Simulation summary

1. Mg4Ga4PN3 (space group #107): r²SCAN (remark: doubtful: the cell and its end members may not have kept one structure) ΔH_mix relative to MgGaN (P4/nmm) and MgGaP (P4/nmm) 107.7 meV per atom